DFT results

r2SCAN+rVV10 with the gap of HSE06, with independent particles predicts that SrReN3 (Pbcm) has a k (film, λ = 633 nm) of 0.00 and a real part of the film's complex refractive index at 633 nm of 2.86.